At the hybrid DFT (HSE06) level, ordered Cu2HgSiS2Te0.5Se1.5 (P1) shows a volume of the unit cell (16 atoms) of 346.9 Å³. According to DFT (r2SCAN), K4WO5 (I4) has a volume of the conventional unit cell of 351.0 Å³ and a number of formula units Z of 2. According to r2SCAN+U, VInCuO5 (P2_1/c) has a cell volume V of 795.5 Å³ and a number of formula units Z of 8. According to DFT (r2SCAN), Fe2Yb2LiN3 (C2/c) has a unit cell volume (Z = 4) of 410.9 Å³. At the SevenNet-0 (machine-learned potential) level, K2AgRhF6 (Fm-3m) shows a cell volume V (40 atoms) of 674.0 Å³ and a volume per atom of 16.85 Å³. According to OFR2, magnesium sulfide (MgS) (P6_3mc) has a unit cell volume (Z = 8) of 355.5 Å³. At the PET-MAD-S 1.6 (machine-learned potential) level, NaLiAgBi (F-43m) shows a unit-cell volume of 342.7 Å³, a number of atoms in the cell of 16 and a volume per atom of 21.42 Å³. At the hybrid DFT (HSE06) level, RbCoF6 (R-3m) shows a unit-cell volume (hexagonal axes) of 383.3 Å³, a number of formula units Z of 3 and a volume per atom of 15.97 Å³. According to MACE-MPA-0 (machine-learned potential), ZrCu2Ge2 (Fmmm) has a cell volume of 311.6 Å³ and a number of atoms in the cell of 20. At the MACE-MPA-0 (machine-learned potential) level, magnesium orthogermanate (Mg2GeO4) (Imma) shows a volume of the conventional unit cell of 598.2 Å³ and a number of atoms in the cell of 56. At the hybrid DFT (HSE06) level, WNbNaO6 (P-42_1m) shows a unit cell volume of 223.8 Å³ and a number of formula units Z of 2. According to DFT (r2SCAN), Cd2MgO3 (Cmc2_1) has a cell volume V (24 atoms) of 349.7 Å³. At the GFN1-xTB (tight binding) level, In3BP4 (Amm2) shows a volume of the conventional unit cell (Z = 2) of 363.8 Å³. According to PET-OMAD-S (machine-learned potential), Ta3HfSi2C6 (P3m1) has a cell volume V (12 atoms) of 156.7 Å³ and a volume per atom of 13.06 Å³. At the DFT-PBEsol level, CaBa3Te2Se2 (Ima2) shows a volume of the conventional unit cell of 1147 Å³ and a number of formula units Z of 4. At the DFT-PBEsol level, NbRbSe3 (Amm2) shows a unit cell volume (10 atoms) of 271.5 Å³. At the DFT (r2SCAN) level, orthorhombic antiperovskite Ca3PN shows a unit cell volume (Z = 4) of 416.8 Å³. At the DFT (r2SCAN) level, Ag2PtY5 (Pbam) shows a cell volume (16 atoms) of 412.8 Å³. According to DFT (r2SCAN), Be3Zn22S24 (P1) has a cell volume V of 934.4 Å³, a number of formula units Z of 1 and a volume per atom of 19.07 Å³. According to hybrid DFT (HSE06), fergusonite LuNbO4 (C2/c) has a cell volume V of 285.1 Å³ and a number of atoms in the cell of 24. According to PBE+D3(BJ), SnTiHf2S8 (Cm) has a volume of the conventional unit cell of 506.6 Å³ and a number of formula units Z of 2. According to DFT (r2SCAN), Na2NCl (P-6m2) has a volume of the conventional unit cell of 147.7 Å³ and a number of atoms in the cell of 8. According to GFN1-xTB (tight binding), In6PAs5 (P3m1) has a volume of the conventional unit cell (Z = 1) of 333.8 Å³. At the DFT (r2SCAN) level, Pt2PdZnO6 (Cmmm) shows a unit cell volume of 223.0 Å³ and a number of formula units Z of 2. According to rev-vdW-DF2, lithium hypophosphite (LiH2PO2) (C2/m) has a volume of the conventional unit cell of 308.2 Å³ and a number of atoms in the cell of 24. According to r2SCAN+rVV10, C8H12Cl2O4 (P2_1/c) has a unit cell volume of 509.1 Å³, a number of atoms in the cell of 52 and a volume per atom of 9.790 Å³. At the DFT (r2SCAN) level, CsCl2 (C2/m) shows a unit-cell volume (Z = 4) of 470.9 Å³. At the DFT (r2SCAN) level, TaZr3CN3 (P4/mmm) shows a unit cell volume (8 atoms) of 94.56 Å³ and a volume per atom of 11.82 Å³. At the DFT (r2SCAN) level, TiTaC2 (P63/mmc) shows a cell volume V (Z = 4) of 170.1 Å³. According to DFT (r2SCAN), W2AgYO8 (C2/m) has a volume of the conventional unit cell (Z = 4) of 609.6 Å³. According to vdW-DF3-opt1, GaRu2Y2 (Immm) has a volume of the unit cell (10 atoms) of 195.3 Å³ and a volume per atom of 19.53 Å³. According to r2SCAN+rVV10, HgAuTe5 (R3m) has a unit cell volume (hexagonal axes) of 584.4 Å³, a number of formula units Z of 3 and a volume per atom of 27.83 Å³.